DFT-r2SCAN gives orthorhombic La8AgIn2 in Immm an interband part of Im ε(ω) at a photon energy of 0.5 eV of 91, an interband part of Im ε(ω) at a photon energy of 0.75 eV of 59, an interband part of Im ε(ω) at a photon energy of 1 eV of 45, an interband part of Im ε(ω) at a photon energy of 1.25 eV of 36, an interband part of Im ε(ω) at a photon energy of 1.5 eV of 31 and an interband part of Im ε(ω) at a photon energy of 2 eV of 22. DFT-r2SCAN gives triclinic La4Zr3O12 in P1 an elastic modulus c24 of 38.6 GPa, an elastic modulus c25 of 13.0 GPa, an elastic modulus c26 of 2.0 GPa, an elastic modulus c34 of 20.0 GPa, an elastic modulus c35 of 16.7 GPa and an elastic modulus c36 of 5.2 GPa. DFT-r2SCAN predicts that orthorhombic SrCaZnSi3 in Fmmm has an E_form of -0.5 eV per atom. DFT-HSE06 predicts that tetragonal BaRuAs in P4/nmm has a minimum optical phonon frequency ω_min at the Γ point (imaginary modes negative) of 63.17 cm⁻¹. DFT-r2SCAN predicts that the Y–Hf complex (Y_{Zr}–Hf_{Zr}) in monoclinic ZrO2 has a pair binding energy (positive if bound) for Hf_{Zr}^0 + Y_{Zr}^-1 ⇌ (Hf_{Zr}–Y_{Zr})^-1 of 0.01 eV. DFT-PBEsol predicts that orthorhombic CdBe3S3Se in Pmm2 (uniaxial strain ε = -3% along [100]) has a minimum optical phonon frequency ω_min at the Γ point (imaginary modes negative) of 65.66 cm⁻¹. rVV10 gives triclinic NS2O in P-1 a volume per atom of 18 Å3/atom. DFT-r2SCAN predicts that orthorhombic La2Ru3 in Fdd2 has an ωp of 1.52 eV, an rms band velocity at the Fermi level of 2.15 ×10⁵ m/s, a bulk resistivity × electron mean free path of 50.7 ×10⁻¹⁶ Ω m², a lowest Drude plasma frequency of 1.08 eV, an ωp,max of 1.74 eV and an electrical resistivity times electron mean free path (ρ·λ) for transport along the best axis of 40.5 ×10⁻¹⁶ Ω m². DFT-HSE06 predicts that rhombohedral Mg2ZrPbO6 in R3 (under biaxial strain of +1% in the (0001) plane) has an a of 5.376 Å, a unit cell dimension c of 14.19 Å, a density of 6.214 g/cc, an average nearest-neighbor distance of 2.061 Å, a minimum first-shell distance around Mg of 2.060 Å and a longest Mg bond length in the first coordination shell of 2.204 Å. DFT-r2SCAN predicts that Ba3CaRu2O9 in P-3m1 has a √⟨u_c²⟩ of O at 298 K of 0.090 Å and an rms displacement of O perpendicular to c at 298 K of 0.089 Å. r2SCAN+rVV10 with HSE06 band edges predicts that a substitutional F impurity at the Se site in alpha-SnSe in Pnma (remark: further charges may be stable) has a transition level (−1/+1) above Ev of 0.97 eV and a transition level (−1/+1) below Ec of 0.08 eV. DFT-PBEsol gives Li2TaNbO6 in Amm2 (+1% biaxial strain in the (001) plane) a volume per atom of 14 Å3/atom. DFT-HSE06 gives monoclinic C12H13NOS in P2_1 a calculated direct band gap of 3.83 eV and a calculated Eg (with SOC) of 3.83 eV. r2SCAN+rVV10 predicts that monoclinic RbOH·3H2O in P2_1/c has an average atomic basin volume of rubidium from Bader analysis of 27.4 Å^3, an average atomic basin volume of oxygen from Bader analysis of 18.8 Å^3 and an average atomic basin volume of hydrogen from Bader analysis of 1.7 Å^3. DFT-r2SCAN predicts that monoclinic Ti6N5 in C2/m has a real permittivity ε′ at 633 nm of -15 and an imaginary permittivity ε″ at 633 nm of 21. DFT-PBEsol gives trigonal CsPdO6Br in P312 a static dielectric constant of 9.